1. orthorhombic Sr$_3$Pd$_2$Ga$_9$ (Immm, orthorhombic): r2SCAN meta-GGA field gradient Vzz (Pd) 3.02 ×10²¹ V/m², field gradient's asymmetry (Pd) 0.57, quadrupole coupling size (Pd) 48.1 MHz, highest NQR line (Pd) 13.7 MHz
2. orthorhombic V$_5$Ru$_6$Ga (Cmmm, orthorhombic): r2SCAN meta-GGA field gradient Vzz (Ga) 0.39 ×10²¹ V/m², field gradient's asymmetry (Ga) 0.19, quadrupole coupling size (Ga) 1.60 MHz, highest NQR line (Ga) 0.805 MHz
3. orthorhombic ZrFeSi (Pnma, orthorhombic): r2SCAN meta-GGA field gradient Vzz (Si) 1.25 ×10²¹ V/m², field gradient's asymmetry (Si) 0.26
4. monoclinic Al(OH)$_2$I·2H$_2$O (C2/c, monoclinic): r2SCAN+rVV10 field gradient Vzz (Al) -1.50 ×10²¹ V/m², field gradient's asymmetry (Al) 0.52, quadrupole coupling size (Al) 5.30 MHz, highest NQR line (Al) 1.52 MHz, field gradient Vzz (I) 5.37 ×10²¹ V/m², field gradient's asymmetry (I) 0.65
5. hexagonal Hf$_3$Ni$_2$RhAl$_3$ (P$\bar{6}$2m, hexagonal): r2SCAN meta-GGA field gradient Vzz (Hf) 7.84 ×10²¹ V/m², field gradient's asymmetry (Hf) 0.84, quadrupole coupling size (Hf) 639 MHz, highest NQR line (Hf) 127 MHz, field gradient Vzz (Ni) 4.98 ×10²¹ V/m², field gradient's asymmetry (Ni) 0.00
6. tetragonal Y$_2$Cu$_2$In (P4/mbm, tetragonal): r2SCAN meta-GGA field gradient Vzz (In) 9.48 ×10²¹ V/m², field gradient's asymmetry (In) 0.00, quadrupole coupling size (In) 177 MHz, highest NQR line (In) 29.5 MHz
7. ScIrIn5 (P4/mmm): r2SCAN meta-GGA field gradient Vzz (Sc) -0.42 ×10²¹ V/m², field gradient's asymmetry (Sc) 0.00, quadrupole coupling size (Sc) 2.23 MHz, highest NQR line (Sc) 0.479 MHz
8. tetragonal VMnIr$_6$ (P4/mmm, tetragonal): r2SCAN meta-GGA field gradient Vzz (V) -0.57 ×10²¹ V/m², field gradient's asymmetry (V) 0.00, quadrupole coupling size (V) 0.715 MHz, highest NQR line (V) 0.153 MHz, field gradient Vzz (Mn) -0.92 ×10²¹ V/m², field gradient's asymmetry (Mn) 0.00
9. monoclinic CrBrCl$_2$ (C2/m, monoclinic): r2SCAN+U+rVV10 field gradient Vzz (Cr) -0.33 ×10²¹ V/m², field gradient's asymmetry (Cr) 0.66, quadrupole coupling size (Cr) 1.18 MHz, highest NQR line (Cr) 0.632 MHz, field gradient Vzz (Br) -29.6 ×10²¹ V/m², field gradient's asymmetry (Br) 0.24
10. tetragonal Cs$_2$RbAg$_2$F$_7$ (I4/mmm, tetragonal): r2SCAN meta-GGA field gradient Vzz (Cs) -0.79 ×10²¹ V/m², field gradient's asymmetry (Cs) 0.00, quadrupole coupling size (Cs) 0.066 MHz, highest NQR line (Cs) 0.014 MHz, field gradient Vzz (Rb) 0.11 ×10²¹ V/m², field gradient's asymmetry (Rb) 0.00
11. α-cesium fluorosulfite (Pnma, orthorhombic): r2SCAN meta-GGA field gradient Vzz (Cs) 1.47 ×10²¹ V/m², field gradient's asymmetry (Cs) 0.18, quadrupole coupling size (Cs) 0.122 MHz, highest NQR line (Cs) 0.026 MHz, field gradient Vzz (S) -21.2 ×10²¹ V/m², field gradient's asymmetry (S) 0.74
12. Na2CuSbS3 (P21/c): r2SCAN meta-GGA field gradient Vzz (Cu) 7.24 ×10²¹ V/m², field gradient's asymmetry (Cu) 0.60, quadrupole coupling size (Cu) 38.5 MHz, highest NQR line (Cu) 20.4 MHz, field gradient Vzz (Sb) -25.3 ×10²¹ V/m², field gradient's asymmetry (Sb) 0.17
13. Sr2ScGeS5 (Cmc21): r2SCAN meta-GGA field gradient Vzz (Sc) 2.52 ×10²¹ V/m², field gradient's asymmetry (Sc) 0.96, quadrupole coupling size (Sc) 13.4 MHz, highest NQR line (Sc) 2.59 MHz, field gradient Vzz (Ge) -8.27 ×10²¹ V/m², field gradient's asymmetry (Ge) 0.79
14. tetragonal La$_6$AuIn (I4/mmm, tetragonal): r2SCAN meta-GGA field gradient Vzz (In) -6.32 ×10²¹ V/m², field gradient's asymmetry (In) 0.00, quadrupole coupling size (In) 118 MHz, highest NQR line (In) 19.7 MHz
15. tetragonal Sc$_5$SnSi$_2$ (I4/mcm, tetragonal): r2SCAN meta-GGA field gradient Vzz (Sn) 2.08 ×10²¹ V/m², field gradient's asymmetry (Sn) 0.00, field gradient Vzz (Si) 2.71 ×10²¹ V/m², field gradient's asymmetry (Si) 0.21
16. monoclinic Ti$_3$CO (C2/c, monoclinic): r2SCAN meta-GGA field gradient Vzz (C) -0.24 ×10²¹ V/m², field gradient's asymmetry (C) 0.24
17. trigonal CdPtSbO$_6$ (P$\bar{3}$1c, trigonal): r2SCAN meta-GGA field gradient Vzz (Cd) -1.27 ×10²¹ V/m², field gradient's asymmetry (Cd) 0.00, field gradient Vzz (Sb) 7.69 ×10²¹ V/m², field gradient's asymmetry (Sb) 0.00, quadrupole coupling size (Sb) 101 MHz, highest NQR line (Sb) 30.3 MHz
18. orthorhombic SrFe$_2$AsN (Cmcm, orthorhombic): r2SCAN meta-GGA field gradient Vzz (Sr) 4.42 ×10²¹ V/m², field gradient's asymmetry (Sr) 0.55, quadrupole coupling size (Sr) 32.6 MHz, highest NQR line (Sr) 5.29 MHz, field gradient Vzz (Fe) -2.79 ×10²¹ V/m², field gradient's asymmetry (Fe) 0.55
19. LaZr2Zn9 (R-3m): r2SCAN meta-GGA field gradient Vzz (La) -2.08 ×10²¹ V/m², field gradient's asymmetry (La) 0.00, quadrupole coupling size (La) 10.4 MHz, highest NQR line (La) 2.22 MHz, field gradient Vzz (Zr) 2.12 ×10²¹ V/m², field gradient's asymmetry (Zr) 0.00
20. monoclinic La$_4$SiPSe$_2$ (P2/m, monoclinic): r2SCAN+rVV10 field gradient Vzz (Si) 0.29 ×10²¹ V/m², field gradient's asymmetry (Si) 0.25, field gradient Vzz (P) 0.61 ×10²¹ V/m², field gradient's asymmetry (P) 0.55
21. monoclinic K$_2$Tl$_2$CrCl$_6$ (C2/m, monoclinic): r2SCAN+U+rVV10 field gradient Vzz (Cr) -5.70 ×10²¹ V/m², field gradient's asymmetry (Cr) 0.05, quadrupole coupling size (Cr) 20.7 MHz, highest NQR line (Cr) 10.3 MHz
22. Ca2Zn4Ge3Si (P-4m2): r2SCAN meta-GGA field gradient Vzz (Ca) 0.99 ×10²¹ V/m², field gradient's asymmetry (Ca) 0.13, quadrupole coupling size (Ca) 0.975 MHz, highest NQR line (Ca) 0.209 MHz, field gradient Vzz (Si) -4.17 ×10²¹ V/m², field gradient's asymmetry (Si) 0.00
23. Li2Tm3Ge3 (Cmcm): r2SCAN meta-GGA field gradient Vzz (Li) -0.05 ×10²¹ V/m², field gradient's asymmetry (Li) 0.55, quadrupole coupling size (Li) 0.046 MHz, highest NQR line (Li) 0.024 MHz
24. triclinic C$_{14}$H$_{18}$N$_4$O$_{12}$Zn (P$\bar{1}$, triclinic): r2SCAN+rVV10 field gradient Vzz (Zn) -4.52 ×10²¹ V/m², field gradient's asymmetry (Zn) 0.43, quadrupole coupling size (Zn) 13.3 MHz, highest NQR line (Zn) 3.86 MHz
25. monoclinic ZnScMo$_3$O$_8$ (Cc, monoclinic): r2SCAN+U field gradient Vzz (Zn) -0.75 ×10²¹ V/m², field gradient's asymmetry (Zn) 0.81, quadrupole coupling size (Zn) 2.21 MHz, highest NQR line (Zn) 0.603 MHz, field gradient Vzz (Sc) -1.26 ×10²¹ V/m², field gradient's asymmetry (Sc) 0.94
26. α-dinitrogen tetroxide: r2SCAN+rVV10 field gradient Vzz (N) -3.06 ×10²¹ V/m², field gradient's asymmetry (N) 0.23, quadrupole coupling size (N) 1.51 MHz, highest NQR line (N) 1.22 MHz, field gradient Vzz (O) -18.3 ×10²¹ V/m², field gradient's asymmetry (O) 0.75
27. tetragonal Sc$_3$RhAl$_2$ (P4/mmm, tetragonal): r2SCAN meta-GGA field gradient Vzz (Rh) -3.88 ×10²¹ V/m², field gradient's asymmetry (Rh) 0.00, field gradient Vzz (Al) -0.12 ×10²¹ V/m², field gradient's asymmetry (Al) 0.00, quadrupole coupling size (Al) 0.436 MHz, highest NQR line (Al) 0.131 MHz
28. monoclinic ordered K$_{0.5}$Li$_{0.5}$CoCl$_3$ (C2/c, monoclinic): r2SCAN+U+rVV10 field gradient Vzz (K) 0.70 ×10²¹ V/m², field gradient's asymmetry (K) 0.25, quadrupole coupling size (K) 1.02 MHz, highest NQR line (K) 0.515 MHz, field gradient Vzz (Li) 0.111 ×10²¹ V/m², field gradient's asymmetry (Li) 0.85
29. trigonal Ba$_3$YTi$_2$O$_9$ (P$\bar{3}$m1, trigonal): r2SCAN meta-GGA field gradient Vzz (Y) -2.94 ×10²¹ V/m², field gradient's asymmetry (Y) 0.00, field gradient Vzz (Ti) 0.66 ×10²¹ V/m², field gradient's asymmetry (Ti) 0.00, quadrupole coupling size (Ti) 3.94 MHz, highest NQR line (Ti) 0.844 MHz
30. tetragonal Sr$_2$AgAu$_4$Ga$_3$ (P$\bar{4}$m2, tetragonal): r2SCAN meta-GGA field gradient Vzz (Sr) 1.25 ×10²¹ V/m², field gradient's asymmetry (Sr) 0.83, quadrupole coupling size (Sr) 9.22 MHz, highest NQR line (Sr) 1.45 MHz, field gradient Vzz (Ag) 3.36 ×10²¹ V/m², field gradient's asymmetry (Ag) 0.00
31. Mn2Rh5SnB2 (P4/mbm): r2SCAN meta-GGA field gradient Vzz (Mn) -1.35 ×10²¹ V/m², field gradient's asymmetry (Mn) 0.37, quadrupole coupling size (Mn) 10.7 MHz, highest NQR line (Mn) 3.14 MHz, field gradient Vzz (Sn) 12.1 ×10²¹ V/m², field gradient's asymmetry (Sn) 0.00
32. hexagonal La$_3$Pd$_2$ZnIn$_3$ (P$\bar{6}$2m, hexagonal): r2SCAN meta-GGA field gradient Vzz (In) -6.91 ×10²¹ V/m², field gradient's asymmetry (In) 0.58, quadrupole coupling size (In) 129 MHz, highest NQR line (In) 20.9 MHz